Calculated properties

| Crystal | Space group | Theory | Result |
|---|---|---|---|
| Cr$_2$Mo | #63 | r2SCAN | partial DOS of Mo 4d states at E$_F$ per eV and Mo atom 0.25; partial DOS of Cr 3d states at E$_F$ per eV and Cr atom 0.21 |
| In$_3$La$_{12}$Sn | #123 | r2SCAN | partial DOS of La 5d states at E$_F$ per eV and La atom 1.20; partial DOS of La 4f states at E$_F$ per eV and La atom 0.12; partial DOS of In 5s states at E$_F$ per eV and In atom 0.009; partial DOS of In 5p states at E$_F$ per eV and In atom 0.55; partial DOS of Sn 5s states at E$_F$ per eV and Sn atom 0.008; partial DOS of Sn 5p states at E$_F$ per eV and Sn atom 0.18 |
| IrNb$_2$Zn | #47 | r2SCAN | partial DOS of Nb 4d states at E$_F$ per eV and Nb atom 0.75; partial DOS of Ir 5d states at E$_F$ per eV and Ir atom 0.35; partial DOS of Zn 3d states at E$_F$ per eV and Zn atom 0.020 |
| MoNb$_4$Sb$_4$ | #87 | r2SCAN | partial DOS of Nb 4d states at E$_F$ per eV and Nb atom 0.73; partial DOS of Mo 4d states at E$_F$ per eV and Mo atom 0.30; partial DOS of Sb 5s states at E$_F$ per eV and Sb atom 0.012; partial DOS of Sb 5p states at E$_F$ per eV and Sb atom 0.11 |
| Mg6In2N | Fm-3m | r2SCAN | partial DOS of In 5s states at E$_F$ per eV and In atom 0.064; partial DOS of In 5p states at E$_F$ per eV and In atom 0.97; partial DOS of N 2p states at E$_F$ per eV and N atom 0.19 |
| MoSiTi | #62 | r2SCAN | partial DOS of Ti 3d states at E$_F$ per eV and Ti atom 0.68; partial DOS of Mo 4d states at E$_F$ per eV and Mo atom 0.56; partial DOS of Si 3p states at E$_F$ per eV and Si atom 0.078 |
| S$_8$Sr$_2$U$_3$ | #12 | r²SCAN+rVV10 | partial DOS of Sr 4d states at E$_F$ per eV and Sr atom 0.017; partial DOS of U 6d states at E$_F$ per eV and U atom 0.12; partial DOS of U 5f states at E$_F$ per eV and U atom 1.08; partial DOS of S 3p states at E$_F$ per eV and S atom 0.028 |
| CuPd$_4$Se$_8$ | #166 | r2SCAN | partial DOS of Cu 3d states at E$_F$ per eV and Cu atom 0.19; partial DOS of Pd 4d states at E$_F$ per eV and Pd atom 0.29; partial DOS of Se 4p states at E$_F$ per eV and Se atom 0.28 |